Compound; Space group; Functional; Remark; Result
RaSrCaFeSe6; F-43m; r2SCAN+rVV10; another spin order may be lower; net moment 3.53 μB/formula unit
ZrFe5; F-43m; DFT-PBEsol; -; total magnetic moment per formula unit 10.16 μB
CoNi2Cu; R-3m; rev-vdW-DF2; -; total magnetic moment 2.63 μB/formula unit
Hf2VCr2N5; R3m; DFT-PBEsol; "doubtful; another spin order may be lower"; magnetic moment 2.16 μB/formula unit